Simulation summary

crystal; symmetry; theory; remark; total spin moment [μB per formula unit]
FePt2Co; #119; WC; -; 5.40
GaCo4Ca2P3; #99; DFT (r2SCAN); -; 1.37
MnSr2CdO5; #71; DFT (r2SCAN); not the ground state; 3.00
InSm3S6; #58; DFT (r2SCAN); 4f moments left out; 0.00